According to PET-OMat-S (machine-learned potential), rhombohedral Na₂Mn₃VO₈ (R3̄m, no. 166) has a unit cell volume (hexagonal axes) of 496.2 Å³, a number of formula units Z of 3 and a volume per atom of 11.81 Å³.

According to r²SCAN, tetragonal LiLaRu₂O₆ (P4/mmm, no. 123) has a unit-cell volume (10 atoms) of 118.8 Å³.

According to r²SCAN, L21 Rh₂HfIn has a unit cell volume (Z = 4) of 267.0 Å³.

According to r²SCAN+D3(BJ), rhombohedral SnSb₇ (R3m, no. 160) has a volume of the conventional unit cell (hexagonal axes) of 724.9 Å³, a number of formula units Z of 3 and a volume per atom of 30.21 Å³.

According to PET-OMAD-S (machine-learned potential), wurtzite AlN (P6₃mc, no. 186) has a unit cell volume (Z = 2) of 41.86 Å³.

According to r²SCAN+rVV10, CuBeS2 (P-4m2) has a cell volume of 187.6 Å³, a number of formula units Z of 3 and a volume per atom of 15.63 Å³.

According to rev-vdW-DF2, tetragonal ordered Ge₀.₅Sn₀.₅O (P4mm, no. 99) has a cell volume (4 atoms) of 64.04 Å³.

According to HSE, rhombohedral RuAg₄ (R3̄m, no. 166) has a volume of the conventional unit cell (hexagonal axes) of 251.2 Å³, a number of formula units Z of 3 and a volume per atom of 16.75 Å³.

According to r²SCAN+rVV10, triclinic Ca₅As₂ (P1̄, no. 2) has a unit cell volume of 422.7 Å³ and a number of formula units Z of 2.

According to HSE, SrZnO2 (R-3m) has a unit cell volume (hexagonal axes, Z = 3) of 228.6 Å³ and a volume per atom of 19.05 Å³.

At the AM05 level, monoclinic CdPbS₂ (C2/m, no. 12) shows a cell volume of 548.3 Å³ and a number of atoms in the cell of 24.

According to r²SCAN, orthorhombic Li₂MgBr₄ (Cmmm, no. 65) has a conventional cell volume of 328.1 Å³, a number of atoms in the cell of 14 and a volume per atom of 23.43 Å³.

At the r²SCAN level, monoclinic Pb₃GeO₅ (P2₁, no. 4) shows a volume of the conventional unit cell (18 atoms) of 310.3 Å³.

According to r²SCAN, orthorhombic Na₂O₂ (Immm, no. 71) has a cell volume (Z = 2) of 103.3 Å³.

At the GGA-PBEsol level, rhombohedral Nb₃Mo₃PbSi (R3, no. 146) shows a cell volume (hexagonal axes) of 395.1 Å³ and a number of formula units Z of 3.

According to GGA-PBE, orthorhombic Mn₂Fe₄As₃ (Amm2, no. 38) has a volume of the conventional unit cell (Z = 2) of 231.1 Å³.

At the RPBE level, rhombohedral ordered LiCl₀.₅I₀.₅ (R3̄m, no. 166) shows a conventional cell volume (hexagonal axes, 12 atoms) of 282.3 Å³ and a volume per atom of 23.52 Å³.

At the GGA-PBEsol level, hexagonal YMgGe (P6₃/mmc, no. 194) shows a cell volume (Z = 2) of 125.9 Å³.

According to GGA-PBEsol, tetragonal YAlSi (I4₁md, no. 109) has a volume of the conventional unit cell of 237.8 Å³, a number of formula units Z of 4 and a volume per atom of 19.81 Å³.

According to GGA-PBEsol, monoclinic GaIn₂N₃ (Cc, no. 9) has a cell volume V of 335.8 Å³, a number of atoms in the cell of 24 and a volume per atom of 13.99 Å³.

At the r²SCAN level, tetragonal LuPaO₄ (P4/mmm, no. 123) shows a conventional cell volume of 75.18 Å³ and a number of formula units Z of 1.

At the r²SCAN level, trigonal BaYPd₂P₂ (P3̄m1, no. 164) shows a unit cell volume of 128.9 Å³, a number of atoms in the cell of 6 and a volume per atom of 21.48 Å³.

At the rev-vdW-DF2 level, monoclinic WMoS₄ (Cc, no. 9) shows a volume of the conventional unit cell of 429.0 Å³ and a number of formula units Z of 4.

According to r²SCAN+rVV10, Cs6InAs3 (P21/m) has a conventional cell volume (20 atoms) of 780.8 Å³ and a volume per atom of 39.04 Å³.